BEEF-vdW gives K2BaS2 [I4/mmm] a cell volume V (Z = 2) of 313.7 Å³. r2SCAN+rVV10 predicts that rhombohedral Sn3GeTe4 [R3m] has a cell volume (hexagonal axes) of 748.3 Å³, a number of atoms in the cell of 24 and a volume per atom of 31.18 Å³. SevenNet-0 (machine-learned potential) predicts that rhombohedral NiAg [R-3m] has a unit cell volume (hexagonal axes, Z = 3) of 86.75 Å³. PBEsol+U gives tetragonal Sr3Mg4Y [P4/mmm] a unit cell volume (8 atoms) of 262.0 Å³. Stillinger-Weber (force field) predicts that Cd2HgS3 [Cmc21] has a volume of the conventional unit cell of 598.4 Å³ and a number of atoms in the cell of 24. PET-OMAD-S (machine-learned potential) gives tetragonal InBN2 [P-4m2] a conventional cell volume (Z = 1) of 39.71 Å³ and a volume per atom of 9.927 Å³. r²SCAN gives monoclinic Tl3Cr2HfSe6 [C2/m] a unit cell volume of 595.0 Å³ and a number of formula units Z of 2. r²SCAN gives rhombohedral W2Be2C3 [R-3m] a conventional cell volume (hexagonal axes) of 550.6 Å³ and a number of formula units Z of 9. r²SCAN gives MgO [Fm-3m] a unit cell volume of 73.82 Å³, a number of atoms in the cell of 8 and a volume per atom of 9.227 Å³. r²SCAN gives tetragonal HfPt2 [I4/mmm] a conventional cell volume of 103.0 Å³ and a number of atoms in the cell of 6. r2SCAN+D3(BJ) gives GaTe [Fmm2] a conventional cell volume of 492.0 Å³, a number of formula units Z of 8 and a volume per atom of 30.75 Å³. GGA-PBEsol gives tetragonal LaRu2Si2 [I4/mmm] a cell volume V of 173.6 Å³, a number of atoms in the cell of 10 and a volume per atom of 17.36 Å³. LDA gives rock-salt InN [Fm-3m] a cell volume V (Z = 4) of 99.19 Å³ and a volume per atom of 12.40 Å³. PET-OMat-S (machine-learned potential) gives m-ZrO2 a conventional cell volume (12 atoms) of 144.5 Å³. PBE+U gives monoclinic LiAgV2O6 [C2/c] a cell volume V (40 atoms) of 589.2 Å³ and a volume per atom of 14.73 Å³. GGA-PBEsol gives tetragonal PbZnSe2 [P-4m2] a volume of the conventional unit cell (4 atoms) of 118.2 Å³. LDA gives tetragonal Hg5SeTe4 [I-4m2] a cell volume V of 654.5 Å³ and a number of formula units Z of 2. PBE+D3(BJ) predicts that Zn2SnGeN4 [Pc] has a volume of the conventional unit cell of 202.8 Å³ and a number of formula units Z of 2. r²SCAN predicts that Zr2SeS2 [C2/m] has a unit-cell volume of 430.2 Å³ and a number of formula units Z of 4. r²SCAN predicts that hexagonal Y3O [P6322] has a volume of the unit cell of 187.1 Å³ and a number of atoms in the cell of 8. r2SCAN+rVV10 predicts that orthorhombic Cu2MgSnS4 [Pmn21] has a cell volume V of 326.2 Å³ and a number of atoms in the cell of 16. r2SCAN+D3(BJ) predicts that monoclinic HfZrO6 [Pm] has a unit-cell volume of 90.64 Å³, a number of formula units Z of 1 and a volume per atom of 11.33 Å³. GGA-PBE predicts that tetragonal LiCuO [I4/mmm] has a volume of the conventional unit cell (Z = 8) of 279.8 Å³ and a volume per atom of 11.66 Å³. HSE06 predicts that NiCoO2 [R-3m] has a unit-cell volume (hexagonal axes, 12 atoms) of 112.1 Å³. r²SCAN predicts that Ti8CN3 [P2/m] has a unit cell volume of 150.3 Å³ and a number of atoms in the cell of 12. LAK gives orthorhombic NbTi3C4 [Cmmm] a unit cell volume of 170.5 Å³ and a number of atoms in the cell of 16. r²SCAN gives CsHg4As3 [P4/mmm] a unit cell volume of 228.0 Å³ and a number of atoms in the cell of 8. r²SCAN predicts that tetragonal La2Pd2In [P4/mbm] has a volume of the unit cell of 248.7 Å³, a number of formula units Z of 2 and a volume per atom of 24.87 Å³. rigid-ion Morse (force field) predicts that Ruddlesden-Popper Sr2TiO4 [I4/mmm] has a cell volume V of 193.8 Å³, a number of formula units Z of 2 and a volume per atom of 13.84 Å³. PET-OMAD-S (machine-learned potential) predicts that monoclinic AgAl6 [C2/m] has a unit-cell volume (Z = 2) of 226.6 Å³ and a volume per atom of 16.19 Å³. GGA-PBEsol predicts that rock-salt LaP has a unit-cell volume (Z = 4) of 213.5 Å³. GGA-PBEsol predicts that orthorhombic GePb3C3Sn [Pmm2] has a unit-cell volume (8 atoms) of 163.0 Å³.